DFT results

InBr [Cmcm, orthorhombic]
functional: SevenNet-l3i5 (machine-learned potential)
volume of the unit cell (Z = 4): 275.0 Å³

CoNiAs2 [Pmma]
functional: PBEsol
volume of the unit cell (Z = 2): 108.9 Å³
volume per atom: 13.61 Å³

MgCa2Te3 [Immm, orthorhombic]
functional: PBEsol
volume of the unit cell: 353.8 Å³
number of atoms in the cell: 12

BiOCl [Pnma, orthorhombic]
functional: r2SCAN+rVV10
volume of the unit cell (Z = 4): 232.4 Å³

Mo3S3Se2Te [P3m1, trigonal]
functional: GFN1-xTB (tight binding)
remark: doubtful: it relaxed to a cell whose proportions differ from the given one's by over 8%
volume of the unit cell: 167.2 Å³
number of formula units Z: 1
volume per atom: 18.58 Å³

Ga3Ti4Hf2N3 [C2/c, monoclinic]
functional: r2SCAN
volume of the unit cell: 651.8 Å³
number of formula units Z: 4

AlSc4B6 [Cmmm, orthorhombic]
functional: r2SCAN
volume of the unit cell (22 atoms): 255.0 Å³

Ni2Sb3Te [R-3, rhombohedral]
functional: r2SCAN
volume of the unit cell (hexagonal axes): 748.4 Å³
number of formula units Z: 6

GaPbAg4La2 [R-3m, rhombohedral]
functional: PET-MAD-S 1.6 (machine-learned potential)
volume of the unit cell (hexagonal axes): 553.5 Å³
number of formula units Z: 3
volume per atom: 23.06 Å³

Li5GeN3 [Imm2, orthorhombic]
functional: PBEsol
volume of the unit cell: 161.8 Å³
number of formula units Z: 2

Ni5PtCo4 [C2/m, monoclinic]
functional: SevenNet-0 (machine-learned potential)
volume of the unit cell (20 atoms): 227.6 Å³
volume per atom: 11.38 Å³

Hf2ON2 [P1, triclinic]
functional: r2SCAN+rVV10
volume of the unit cell: 504.4 Å³
number of atoms in the cell: 40

Ni4Co2Fe [Cm, monoclinic]
functional: r2SCAN
volume of the unit cell (Z = 2): 150.5 Å³

InPt6Rh5 [Cmmm, orthorhombic]
functional: r2SCAN
volume of the unit cell (24 atoms): 361.0 Å³

kesterite ZnCu2GeTe4
functional: r2SCAN
volume of the unit cell (16 atoms): 434.9 Å³

AlLiS2 [P-4m2, tetragonal]
functional: r2SCAN+rVV10
volume of the unit cell: 77.24 Å³
number of atoms in the cell: 4
volume per atom: 19.31 Å³